CaNi2Si2 (space group I4/mmm, No. 139) by r²SCAN => resistivity times mean free path along worst axis 11.3 ×10⁻¹⁶ Ω m²